DFT results

DFT-PBEsol run on delafossite CuO2Rh (space group R-3m) finished: unit cell volume (hexagonal axes) = 138.4 Å³, number of formula units Z = 3
rev-vdW-DF2 run on orthorhombic CaCuO2 (space group Cmcm) finished: unit cell volume = 201.0 Å³, number of atoms in the cell = 16
r2SCAN+rVV10 run on Ag2HgSnSe4 (space group I-4) finished: unit cell volume = 443.4 Å³, number of atoms in the cell = 16
DFT-r2SCAN run on cubic Pt9Rh3Y4 (space group Pm-3m) finished: unit cell volume = 542.7 Å³, number of atoms in the cell = 32
CHGNet 0.3.0+D3(BJ) (machine-learned potential) run on K3P (space group P63/mmc) finished: unit cell volume = 272.9 Å³, number of atoms in the cell = 8
DFT-HSE06 run on tetragonal Co2Fe9Mn (space group P4/mmm) (remark: doubtful: the cell isn't fully relaxed) finished: unit cell volume (Z = 1) = 153.1 Å³
PET-OMat-S (machine-learned potential) run on monoclinic Ge2Si2TaTi (space group C2) finished: unit cell volume (Z = 2) = 184.5 Å³
vdW-DF-cx run on monoclinic AlCoH2O4 (space group Cm) finished: unit cell volume = 124.9 Å³, number of formula units Z = 2